a photovoltaic cell's simulation (drift-diffusion, with HSE06's gap and AMSET on r²SCAN's bands) predicts that In2 Se1 Te1 (P6̄m2) has a cell efficiency in sunlight of 1.4 %, a fill factor in sunlight of 39 %, a short-circuit current per watt in sunlight of 373 mA/W and an open-circuit voltage in sunlight of 0.10 V. a photovoltaic cell's simulation (drift-diffusion, with HSE06's gap and AMSET on r²SCAN's bands) predicts that As2 Ba1 Ga1 Li1 O5 Sc2 Sr2 (Cmme) has a cell efficiency in sunlight of 3.7 %, a fill factor in sunlight of 80 %, a short-circuit current per watt in sunlight of 43 mA/W and an open-circuit voltage in sunlight of 1.09 V.